compound & space group & case & theory & remark & result \\
\hline
MoSeS & P$\bar{3}$m1, no. 164 & Nb at the Mo position & a hydrogen-like model (on r2SCAN+rVV10's band mass) & a hydrogen-like estimate & defect's acceptor level, above the valence-band top 0.10 eV; defect's deepest level, from the nearer band edge 0.10 eV \\
24R-SiC & - & Zn at the Si position & r2SCAN, against HSE06's band edges & - & defect's acceptor level, above the valence-band top 0.95 eV; defect's deepest level, from the nearer band edge 1.10 eV \\
ordered InSb$_{0.5}$As$_{0.5}$ & P$\bar{4}$m2, no. 115 & Sn at the As position & r2SCAN+rVV10, against HSE06's band edges & - & defect's acceptor level, above the valence-band top 0.05 eV; defect's deepest level, from the nearer band edge 0.05 eV \\
MgCd3Te4 & P-43m & Cu on Cd's site & r2SCAN+rVV10, against HSE06's band edges & - & defect's acceptor level, above the valence-band top 0.75 eV; defect's deepest level, from the nearer band edge 0.75 eV; peak of the defect's emission 1.06 eV; defect's classical barrier to capture 1.48 eV \\
ordered AgInSe$_{1.5}$S$_{0.5}$ & C2, no. 5 & Cd at the In position & a hydrogen-like model (on r2SCAN+rVV10's band mass) & a hydrogen-like estimate & defect's acceptor level, above the valence-band top 0.04 eV; defect's deepest level, from the nearer band edge 0.04 eV \\
TiSn7O16 & Immm & interstitial O & r2SCAN, against HSE06's band edges & - & defect's acceptor level, above the valence-band top 3.10 eV; defect's deepest level, from the nearer band edge 0.29 eV \\
Cu$_{2}$ZnSiTe$_{2}$Se$_{2}$ & C2, no. 5 & Lu at the Si position & a hydrogen-like model (on r2SCAN's band mass) & a hydrogen-like estimate & defect's acceptor level, above the valence-band top 0.05 eV; defect's deepest level, from the nearer band edge 0.05 eV \\
ordered CuAlTe$_{0.5}$S$_{1.5}$ & C2, no. 5 & F at an interstitial site & r2SCAN, against HSE06's band edges & - & defect's acceptor level, above the valence-band top 0.59 eV; defect's deepest level, from the nearer band edge 0.59 eV \\
NaGaO$_{2}$ & Pnma, no. 62 & Na vacancy & r2SCAN+rVV10, against HSE06's band edges & - & defect's acceptor level, above the valence-band top 1.63 eV; defect's deepest level, from the nearer band edge 1.63 eV \\